Cu₂HgSiSe₂S₂ (Fmm2, #42), calculated at 300 K by DFT (r2SCAN) → 50% thermal conductivity accumulation frequency at 100 nm grain size 47 cm⁻¹, 90% thermal conductivity accumulation frequency at 100 nm grain size 98 cm⁻¹
garnet-type Na₁.₅Li₁.₅ScF₆, calculated at 300 K by DFT (r2SCAN) → 50% thermal conductivity accumulation frequency at 100 nm grain size 52 cm⁻¹, 90% thermal conductivity accumulation frequency at 100 nm grain size 423 cm⁻¹
KLiS (P4/nmm), at 300 K by DFT (r2SCAN) → 50% thermal conductivity accumulation frequency at 100 nm grain size 82 cm⁻¹, 90% thermal conductivity accumulation frequency at 100 nm grain size 181 cm⁻¹
Lu₂CAt₂ (P3̄m1, #164), calculated at 600 K by r2SCAN+rVV10 → 50% thermal conductivity accumulation frequency at 100 nm grain size 50 cm⁻¹, 90% thermal conductivity accumulation frequency at 100 nm grain size 111 cm⁻¹
Cs₂NaVCl₆ (Fm3̄m, #225), calculated at 300 K by r2SCAN+U+rVV10 → 50% thermal conductivity accumulation frequency at 100 nm grain size 41 cm⁻¹, 90% thermal conductivity accumulation frequency at 100 nm grain size 194 cm⁻¹
YSi₃N₅ (P2₁2₁2₁, #19), calculated at 300 K by DFT (r2SCAN) → 50% thermal conductivity accumulation frequency at 100 nm grain size 98 cm⁻¹, 90% thermal conductivity accumulation frequency at 100 nm grain size 444 cm⁻¹
Ba2MgB6O12 (R-3), at 600 K by DFT (r2SCAN) → 50% thermal conductivity accumulation frequency at 100 nm grain size 65 cm⁻¹, 90% thermal conductivity accumulation frequency at 100 nm grain size 179 cm⁻¹
Mg2GaO2(BO3) (Pbam), at 300 K by DFT (r2SCAN) → 50% thermal conductivity accumulation frequency at 100 nm grain size 138 cm⁻¹, 90% thermal conductivity accumulation frequency at 100 nm grain size 309 cm⁻¹
FeAlTeO₆ (P3̄1c, #163), calculated at 300 K by r2SCAN+U → 50% thermal conductivity accumulation frequency at 100 nm grain size 119 cm⁻¹, 90% thermal conductivity accumulation frequency at 100 nm grain size 321 cm⁻¹
La(SO₄)Cl (P2₁/c, #14), calculated at 300 K by DFT (r2SCAN) → 50% thermal conductivity accumulation frequency at 100 nm grain size 60 cm⁻¹, 90% thermal conductivity accumulation frequency at 100 nm grain size 226 cm⁻¹
CrZrSnO6 (P42nm), at 600 K by r2SCAN+U → 50% thermal conductivity accumulation frequency at 100 nm grain size 94 cm⁻¹, 90% thermal conductivity accumulation frequency at 100 nm grain size 248 cm⁻¹
MnB₂O₄ (C2/c, #15), calculated at 600 K by r2SCAN+U → 50% thermal conductivity accumulation frequency at 100 nm grain size 207 cm⁻¹, 90% thermal conductivity accumulation frequency at 100 nm grain size 706 cm⁻¹
TeO₃ (Pnna, #52), calculated at 300 K by DFT (r2SCAN) → 50% thermal conductivity accumulation frequency at 100 nm grain size 85 cm⁻¹, 90% thermal conductivity accumulation frequency at 100 nm grain size 219 cm⁻¹
Pb2CdO2Cl2 (C2/m), at 300 K by r2SCAN+rVV10 → 50% thermal conductivity accumulation frequency at 100 nm grain size 42 cm⁻¹, 90% thermal conductivity accumulation frequency at 100 nm grain size 297 cm⁻¹
CsPrHgSe₃ (Cmcm, #63), calculated at 300 K by r2SCAN+rVV10 → 50% thermal conductivity accumulation frequency at 100 nm grain size 35 cm⁻¹, 90% thermal conductivity accumulation frequency at 100 nm grain size 91 cm⁻¹
Sr2PtH6 (Cmce), at 300 K by DFT (r2SCAN) → 50% thermal conductivity accumulation frequency at 100 nm grain size 79 cm⁻¹, 90% thermal conductivity accumulation frequency at 100 nm grain size 147 cm⁻¹